Simulation summary

rev-vdW-DF2 gives indium gallium selenide (InGa2Se3) (space group Cm) a unit cell volume of 636.6 Å³, a number of formula units Z of 4 and a volume per atom of 26.52 Å³. GGA-PBE predicts that HfSi3C4 (space group P3m1) has a unit cell volume of 94.53 Å³ and a number of atoms in the cell of 8.